Computed values

- BaO (P4/nmm): HSE06 calculated bandgap energy 4.85 eV; vs observed: BaO (phase not stated): band gap = 3.98 eV (2 K, direct, at X)